DFT results

compound  symmetry  functional  result
Zr2Ru3PdSi2Ge  Amm2  DFT-PBEsol  volume of the conventional unit cell 273.6 Å³; number of formula units Z 2
AlGaO6Sc2  #8  MACE-MPA-0 (machine-learned potential)  unit cell volume 226.5 Å³; number of atoms in the cell 20; volume per atom 11.33 Å³
BaB2GeO6  R-3  PET-OMat-S (machine-learned potential)  cell volume V (hexagonal axes, 30 atoms) 365.7 Å³; volume per atom 12.19 Å³
TiAg2Al  Fm-3m  AM05  unit cell volume 259.6 Å³; number of atoms in the cell 16
FeSi-type OsSi  P213  PET-OMat-S (machine-learned potential)  conventional cell volume (8 atoms) 110.2 Å³
Y6RuO12  R-3  DFT (r2SCAN)  conventional cell volume (hexagonal axes, 57 atoms) 765.5 Å³
B3NO10Pb3  #62  vdW-DF2  cell volume V 1006 Å³; number of atoms in the cell 68
AgCa2Sr  #99  PET-OMat-S (machine-learned potential)  volume of the conventional unit cell (4 atoms) 145.6 Å³; volume per atom 36.40 Å³